formula	symmetry	theory	energy separation between the two highest valence bands [eV]
potassium tetrahydridozincate	Pnma, No. 62	r²SCAN	0.00
La2MoO6	C2/c, No. 15	r²SCAN	0.27
Bi3AsO7	P-1, No. 2	r²SCAN	0.06
Cs2Pd3Te4	Fmmm, No. 69	r²SCAN+rVV10	0.48
FrZnH3	P21/c, No. 14	r²SCAN	0.13
C14H11LiO4	P-1, No. 2	r²SCAN+rVV10	0.00
Bi2SiO5	C2/c	r²SCAN	0.00
NaC3O3	Fddd	r²SCAN	0.30
K3IrF8	I4/mmm, No. 139	r²SCAN	0.00
C15H16INO	P-1, No. 2	r²SCAN+rVV10	0.01
C24H28F10N2O6	P-1, No. 2	r²SCAN+rVV10	0.23
NaCaInBr4	Imma	r²SCAN+rVV10	0.00
Ba8As5F	I-4, No. 82	r²SCAN+rVV10	0.00
Cs2Rb2BeAs2	R-3m	r²SCAN+rVV10	0.23
chalcopyrite copper gallium diselenide	-	r²SCAN	0.03
BaBiTe2F	P4/nmm, No. 129	r²SCAN+rVV10	0.00
Ca2Zr3O8	C2/m	r²SCAN	0.06
Tl3ErBi2S6	C2/m, No. 12	r²SCAN+rVV10	0.66
PmHBr2	R3m, No. 160	r²SCAN+rVV10	0.99
RuMo2Se4	P-1, No. 2	r²SCAN	0.10
Cs6O(AsO4)Br	F-43m, No. 216	r²SCAN+rVV10	0.00
Sr2SnS3F2	Pnma, No. 62	r²SCAN	0.00
C6H6Au2N4Sn	C2/c	r²SCAN+rVV10	0.74
CdHCl3	P21/m	r²SCAN+rVV10	0.04
KAg3Cl4	I-42m, No. 121	r²SCAN+rVV10	0.67
Cs2Bi2ZnS5	Pnma, No. 62	r²SCAN+rVV10	0.00
NH4SbF6	C2/c, No. 15	r²SCAN+rVV10	0.00
niobium oxynitride	C2/m, No. 12	r²SCAN	0.14
RbKH2Br4	I422, No. 97	r²SCAN+rVV10	0.00
Li4Tb3DyTe8	R-3m, No. 166	r²SCAN+rVV10	0.00
sodium yttrium carbonate	C2/c, No. 15	r²SCAN	0.38
Sr2GaRhO5	Cmc21	r²SCAN	0.00